DFT results

r2SCAN run on HfZrTaNb5S12 (P1) finished: unit cell volume = 428.7 Å³, number of atoms in the cell = 20
r2SCAN run on tetragonal ZnScY (I4mm, #107) finished: unit cell volume = 140.8 Å³, number of atoms in the cell = 6
r2SCAN run on tetragonal Os₂GdLaP₂O₂ (P4mm, #99) finished: unit cell volume (Z = 1) = 134.1 Å³
r2SCAN+U run on rhombohedral ZnCrB₂O₆ (R3̄, #148) finished: unit cell volume (hexagonal axes) = 264.0 Å³, number of atoms in the cell = 30